Task: estimate the r2SCAN result for Rb₂Ni₃S₄ (space group Fmmm).
Answer: vibrational entropy (50 K) 39.6 J/(mol K), vibrational entropy (100 K) 103.5 J/(mol K), vibrational entropy (200 K) 211.5 J/(mol K), vibrational entropy (298 K) 288.9 J/(mol K), vibrational entropy (600 K) 438.3 J/(mol K) and vibrational entropy (1000 K) 550.8 J/(mol K)